* HfNa3S8Y3 [R-3m]: DFT-r2SCAN bulk modulus 44 GPa
* CaLaSn6 [P4/mmm]: DFT-r2SCAN bulk modulus 54 GPa
* PoYb [Fm-3m]: DFT-r2SCAN bulk modulus 37 GPa
* CrGa2 [P4/mmm]: DFT-r2SCAN bulk modulus 73 GPa
* CNNb4 [C2/m]: DFT-PBEsol bulk modulus 244 GPa
* MgPdIn4 [I4/mcm]: DFT-r2SCAN bulk modulus 64 GPa
* NbO2 [C2]: DFT-r2SCAN bulk modulus 149 GPa [experiment: NbO2 (I41/a): bulk modulus = 235 GPa]
* BiOPSr4 [I4mm]: DFT-PBEsol bulk modulus 44 GPa